Sr2NbN3 (space group Cmc21), gap: HSE06, wavelength: 589, thickness: 500 by PBE with independent particles and HSE06's gap, at 589 nm → refractive index at 589 nm 2.46, birefringence at 589 nm 0.093
zircon-type scandium(III) phosphate by r²SCAN with independent particles and HSE06's gap, at 589 nm → refractive index at 589 nm 1.83